DFT results

formula, symmetry, system, functional, remark, result
Bi2O2Te, I4/mmm, "Sb substituting for Bi, 10% Sb", HISS+SOC, doubtful: this method may have relaxed the cell to another structure than the given one, calculated widest DOS gap near the Fermi level EF 0.701 eV; calculated highest occupied to lowest unoccupied eigenvalue gap 0.701 eV
orthorhombic BaTa2O6, Pbam, -, r2SCAN meta-GGA, -, electron DOS mass mde 2.5 m₀; effective conduction band density of states (300 K) 9.7e+19 cm⁻³; CB1–CB2 separation 0.09 eV; hole effective mass mh* 2.2 m₀; effective hole mass for density of states calculations 2.8 m₀; effective density of states in the valence band at 300 K 1.2e+20 cm⁻³
monoclinic Ti3Fe, C2/m, -, MACE-MPA-0 (machine-learned potential), -, cell volume per atom 14.8 Å^3/atom
WP4O12, C2/m, -, r2SCAN+U shifted to the HSE06 gap, -, long-wavelength index of refraction 1.59; electronic dielectric constant 2.54; real refractive index (589 nm) 1.63; long-wavelength refractive-index anisotropy 0.089; birefringence (λ = 589 nm) 0.131; absorption threshold for vertical transitions at α = 1 μm⁻¹ 3.06 eV